First-principles data

## Bi2TeS2 (No. 160)
r²SCAN+rVV10 shifted to the HSE06 gap results
calculated E_onset − E_g: 0.15 eV
absorption threshold for vertical transitions at α = 10 μm⁻¹: 1.84 eV
optical absorption coefficient for vertical transitions at a wavelength of 589 nm: 18 per μm
photovoltaic efficiency limit of a 0.5 μm film from direct optical transitions: 29.3 %

## KCuRuF6 (C2)
r²SCAN shifted to the HSE06 gap results
calculated E_onset − E_g: 0.01 eV
absorption threshold for vertical transitions at α = 10 μm⁻¹: 2.26 eV
optical absorption coefficient for vertical transitions at a wavelength of 589 nm: 0.00 per μm

## Rb2Na2BaSb2 (No. 166)
r²SCAN+rVV10 shifted to the HSE06 gap results
calculated E_onset − E_g: 0.16 eV
absorption threshold for vertical transitions at α = 10 μm⁻¹: 1.89 eV
optical absorption coefficient for vertical transitions at a wavelength of 589 nm: 16 per μm
photovoltaic efficiency limit of a 0.5 μm film from direct optical transitions: 27.9 %

## Co3OF5 (P-1)
r²SCAN+U shifted to the HSE06 gap results
calculated E_onset − E_g: 0.15 eV
absorption threshold for vertical transitions at α = 10 μm⁻¹: 2.72 eV
optical absorption coefficient for vertical transitions at a wavelength of 589 nm: 0.00 per μm
photovoltaic efficiency limit of a 0.5 μm film from direct optical transitions: 9.0 %

## SrSnS2 (P21/c)
r²SCAN+rVV10 shifted to the HSE06 gap results
calculated E_onset − E_g: 0.20 eV
absorption threshold for vertical transitions at α = 10 μm⁻¹: 2.43 eV
optical absorption coefficient for vertical transitions at a wavelength of 589 nm: 3.0 per μm
photovoltaic efficiency limit of a 0.5 μm film from direct optical transitions: 19.4 %

## Rb2ZnCo3F12 (No. 2)
r²SCAN+U shifted to the HSE06 gap results
calculated E_onset − E_g: 0.02 eV
absorption threshold for vertical transitions at α = 10 μm⁻¹: 2.75 eV
optical absorption coefficient for vertical transitions at a wavelength of 589 nm: 0.00 per μm
photovoltaic efficiency limit of a 0.5 μm film from direct optical transitions: 18.3 %

## CeIrH4 (C2/c)
r²SCAN shifted to the HSE06 gap results
calculated E_onset − E_g: 0.18 eV
absorption threshold for vertical transitions at α = 10 μm⁻¹: 3.89 eV
optical absorption coefficient for vertical transitions at a wavelength of 589 nm: 0.00 per μm
photovoltaic efficiency limit of a 0.5 μm film from direct optical transitions: 13.9 %

## GaSb3Se6 (No. 36)
r²SCAN+rVV10 shifted to the HSE06 gap results
calculated E_onset − E_g: 0.17 eV
absorption threshold for vertical transitions at α = 10 μm⁻¹: 2.09 eV
optical absorption coefficient for vertical transitions at a wavelength of 589 nm: 11 per μm
photovoltaic efficiency limit of a 0.5 μm film from direct optical transitions: 27.4 %

## Zn2Fe2OTe3 (No. 115)
r²SCAN shifted to the HSE06 gap results
calculated E_onset − E_g: 0.24 eV
absorption threshold for vertical transitions at α = 10 μm⁻¹: 2.18 eV
optical absorption coefficient for vertical transitions at a wavelength of 589 nm: 8.4 per μm
photovoltaic efficiency limit of a 0.5 μm film from direct optical transitions: 24.4 %

## TlCuCrCl6 (No. 5)
r²SCAN+U+rVV10 shifted to the HSE06 gap results
calculated E_onset − E_g: 0.05 eV
absorption threshold for vertical transitions at α = 10 μm⁻¹: 2.42 eV
optical absorption coefficient for vertical transitions at a wavelength of 589 nm: 0.00 per μm
photovoltaic efficiency limit of a 0.5 μm film from direct optical transitions: 15.1 %

## manganese(III) arsenate (No. 30)
r²SCAN+U shifted to the HSE06 gap results
calculated E_onset − E_g: 0.36 eV
absorption threshold for vertical transitions at α = 10 μm⁻¹: 3.30 eV
optical absorption coefficient for vertical transitions at a wavelength of 589 nm: 0.16 per μm
photovoltaic efficiency limit of a 0.5 μm film from direct optical transitions: 14.6 %

## TmAgSe2 (No. 19)
r²SCAN shifted to the HSE06 gap results
remark: 4f levels left out
calculated E_onset − E_g: 0.67 eV
absorption threshold for vertical transitions at α = 10 μm⁻¹: 3.06 eV
optical absorption coefficient for vertical transitions at a wavelength of 589 nm: 0.043 per μm
photovoltaic efficiency limit of a 0.5 μm film from direct optical transitions: 9.0 %